Within DFT-r2SCAN, Ni6GeSb [#123] is found to have a K0 of 200 GPa.

Zr5TaC6 [#12] was studied in DFT-r2SCAN, where its K0 equals 248 GPa.